Simulation summary

| Formula | Space group | Theory | Result |
|---|---|---|---|
| Ga7As5Se2I2 | Imm2, no. 44 | r2SCAN+rVV10 | unit cell volume (32 atoms) 823.4 Å³; volume per atom 25.73 Å³ |
| MgCd2SbClI2 | Pm | r2SCAN | unit cell volume (Z = 1) 266.0 Å³; volume per atom 38.00 Å³ |
| GeSc2Te4 | R-3m, no. 166 | rev-vdW-DF2 | unit cell volume (hexagonal axes) 630.0 Å³; number of formula units Z 3; volume per atom 30.00 Å³ |
| InGaAl2P4 | Pm, no. 6 | GFN1-xTB (tight binding) | unit cell volume 363.4 Å³; number of formula units Z 2 |
| Sn | R-3m | r2SCAN | unit cell volume (hexagonal axes, 9 atoms) 244.5 Å³; volume per atom 27.17 Å³ |
| Y2AgSi | Amm2, no. 38 | MACE-MPA-0 (machine-learned potential) | unit cell volume (8 atoms) 190.9 Å³ |
| CaNiIn2 | Cmcm, no. 63 | r2SCAN | unit cell volume 341.0 Å³; number of atoms in the cell 16 |
| Li7VO6 | R3, no. 146 | PET-OMat-S+D3(BJ) (machine-learned potential) | unit cell volume (hexagonal axes, Z = 3) 354.5 Å³; volume per atom 8.441 Å³ |
| LiTaRuSi | F-43m, no. 216 | r2SCAN | unit cell volume (16 atoms) 218.1 Å³; volume per atom 13.63 Å³ |
| cubic Laves phase ScIr2 | - | PET-OMATPES (a learned potential that was trained on r2SCAN), at its own relaxed structure and not DFT's | unit cell volume (Z = 8) 400.6 Å³; volume per atom 16.69 Å³ |
| ZnRh2SnO6 | Cm, no. 8 | r2SCAN+rVV10 | unit cell volume (160 atoms) 1808 Å³; volume per atom 11.30 Å³ |
| Cu2CdSiSSe3 | Cm, no. 8 | r2SCAN | unit cell volume 344.6 Å³; number of formula units Z 2 |
| CSi3 | R3m, no. 160 | r2SCAN | unit cell volume (hexagonal axes) 353.7 Å³; number of atoms in the cell 24; volume per atom 14.74 Å³ |
| NiAs-type MoN | P63/mmc | PBE | unit cell volume 40.18 Å³; number of formula units Z 2; volume per atom 10.04 Å³ |
| HfPo | P63/mmc | r2SCAN | unit cell volume (4 atoms) 101.5 Å³ |
| MnFe6Pt | P4/mmm, no. 123 | PBE | unit cell volume 99.49 Å³; number of formula units Z 1 |
| ZrRu2Ge2 | I4/mmm, no. 139 | r2SCAN | unit cell volume (10 atoms) 166.0 Å³ |
| Ag2IrCu21 | P2/m, no. 10 | r2SCAN | unit cell volume (Z = 1) 290.0 Å³ |
| Ta6NbW3 | P2_1/m, no. 11 | r2SCAN | unit cell volume (Z = 2) 345.8 Å³; volume per atom 17.29 Å³ |
| Sr2LuVO6 | Fm-3m, no. 225 | PBE+U | unit cell volume 532.8 Å³; number of formula units Z 4 |
| La2AsTe | P6_3/mmc, no. 194 | r2SCAN | unit cell volume (8 atoms) 258.1 Å³; volume per atom 32.26 Å³ |
| CsTl3Sn4TeS5 | P2_1, no. 4 | r2SCAN+rVV10 | unit cell volume (28 atoms) 861.6 Å³; volume per atom 30.77 Å³ |
| WS4 | Cm, no. 8 | r2SCAN+rVV10 | unit cell volume (30 atoms) 621.6 Å³ |
| TaVWN3 | Amm2, no. 38 | r2SCAN | unit cell volume (12 atoms) 119.0 Å³ |